Computed values

When triclinic Ba2SrSi3O9 (P-1, triclinic) is calculated with r2SCAN meta-GGA, the total spin moment is 0.00 μB/formula unit.
We ran r²SCAN+rVV10 on tetragonal BaAg6Ge2 (P4/mmm, tetragonal) and found that its net moment is 0.00 μB/formula unit.
We ran r2SCAN meta-GGA on cubic Re6Co16Si7 (Fm-3m, cubic) (remark: the magnetic order is undecided) and found that its net moment is 16.42 μB per formula unit.
When cubic LaMoZn12 (Fm-3c, cubic) is calculated with r2SCAN meta-GGA (remark: the magnetic order is undecided), the total magnetic moment is 2.9 μB per formula unit.